DFT results

| Crystal | Symmetry | Method | Result |
|---|---|---|---|
| NaYGe2O6 | C2/c | r2SCAN + spin-orbit coupling | valence spin splitting 0.00 meV; valence spin splitting coefficient α 0.00 eV Å; conduction spin splitting 0.00 meV; conduction spin splitting coefficient α 0.00 eV Å |
| AgCuF4 | #15 | r2SCAN + spin-orbit coupling | valence spin splitting 0.00 meV; valence spin splitting coefficient α 0.00 eV Å; conduction spin splitting 0.00 meV; conduction spin splitting coefficient α 0.00 eV Å |
| CsKThBr6 | #163 | r2SCAN + spin-orbit coupling | valence spin splitting 0.00 meV; valence spin splitting coefficient α 0.00 eV Å; conduction spin splitting 0.00 meV; conduction spin splitting coefficient α 0.00 eV Å |
| RbAuPo | Pmma | r2SCAN + spin-orbit coupling | valence spin splitting 0.00 meV; valence spin splitting coefficient α 0.00 eV Å; conduction spin splitting 0.00 meV; conduction spin splitting coefficient α 0.00 eV Å |
| BaZrNb2O8 | P-3m1 | r2SCAN + spin-orbit coupling | valence spin splitting 0.00 meV; valence spin splitting coefficient α 0.00 eV Å; conduction spin splitting 0.00 meV; conduction spin splitting coefficient α 0.00 eV Å |
| Na2InCl5 | #63 | r2SCAN + spin-orbit coupling | valence spin splitting 0.00 meV; valence spin splitting coefficient α 0.00 eV Å; conduction spin splitting 0.00 meV; conduction spin splitting coefficient α 0.00 eV Å |
| Rb2Li14Pb3O14 | #71 | r2SCAN + spin-orbit coupling | valence spin splitting 0.00 meV; valence spin splitting coefficient α 0.00 eV Å; conduction spin splitting 0.00 meV; conduction spin splitting coefficient α 0.00 eV Å |
| C18H14N2O4Zn | #15 | r2SCAN + spin-orbit coupling | valence spin splitting 0.00 meV; valence spin splitting coefficient α 0.00 eV Å; conduction spin splitting 0.00 meV; conduction spin splitting coefficient α 0.00 eV Å |
| Zr2FePtSb2 | #122 | r2SCAN + spin-orbit coupling | valence spin splitting 7 meV; valence spin splitting coefficient α 0.16 eV Å; conduction spin splitting 3 meV |
| BaYAuTe2Se | #63 | r2SCAN + spin-orbit coupling | valence spin splitting 0.00 meV; valence spin splitting coefficient α 0.00 eV Å; conduction spin splitting 0.00 meV; conduction spin splitting coefficient α 0.00 eV Å |
| C6H5O7PSSn2 | #2 | r2SCAN + spin-orbit coupling | valence spin splitting 0.00 meV; valence spin splitting coefficient α 0.00 eV Å; conduction spin splitting 0.00 meV; conduction spin splitting coefficient α 0.00 eV Å |
| C14H15NO2S | #2 | r2SCAN + spin-orbit coupling | valence spin splitting 0.00 meV; valence spin splitting coefficient α 0.00 eV Å; conduction spin splitting 0.00 meV; conduction spin splitting coefficient α 0.00 eV Å |
| δ′-strontium metasilicate | - | r2SCAN + spin-orbit coupling | valence spin splitting 0.00 meV; valence spin splitting coefficient α 0.00 eV Å; conduction spin splitting 0.00 meV; conduction spin splitting coefficient α 0.00 eV Å |
| C20H34N4O8 | #2 | r2SCAN + spin-orbit coupling | valence spin splitting 0.00 meV; valence spin splitting coefficient α 0.00 eV Å; conduction spin splitting 0.00 meV; conduction spin splitting coefficient α 0.00 eV Å |
| NaIn5Br6 | C2/m | r2SCAN + spin-orbit coupling | valence spin splitting 0.00 meV; valence spin splitting coefficient α 0.00 eV Å; conduction spin splitting 0.00 meV; conduction spin splitting coefficient α 0.00 eV Å |
| SiO2 | P1 | r2SCAN + spin-orbit coupling | valence spin splitting 2 meV; conduction spin splitting 0.00 meV |
| Rb2PbSnBr6 | #14 | r2SCAN + spin-orbit coupling | valence spin splitting 0.00 meV; valence spin splitting coefficient α 0.00 eV Å; conduction spin splitting 0.00 meV; conduction spin splitting coefficient α 0.00 eV Å |
| NbH10C4OS2Cl3 | P1 | r2SCAN + spin-orbit coupling | valence spin splitting 0.00 meV; conduction spin splitting 1 meV |
| oxonium hydrogen sulfate | #19 | r2SCAN + spin-orbit coupling | valence spin splitting 6 meV; conduction spin splitting 0.00 meV |
| Tl6SeS2 | #157 | r2SCAN + spin-orbit coupling | valence spin splitting 55 meV; conduction spin splitting 24 meV |
| Sb4O2S3 | #2 | r2SCAN + spin-orbit coupling | valence spin splitting 0.00 meV; valence spin splitting coefficient α 0.00 eV Å; conduction spin splitting 0.00 meV; conduction spin splitting coefficient α 0.00 eV Å |
| SrCu2F8 | #97 | r2SCAN + spin-orbit coupling | valence spin splitting 0.00 meV; conduction spin splitting 0.00 meV |
| C4H9NO4S | #7 | r2SCAN + spin-orbit coupling | valence spin splitting 0.00 meV; conduction spin splitting 0.00 meV |
| Ba2Mg2As3 | #12 | r2SCAN + spin-orbit coupling | valence spin splitting 0.00 meV; valence spin splitting coefficient α 0.00 eV Å; conduction spin splitting 0.00 meV; conduction spin splitting coefficient α 0.00 eV Å |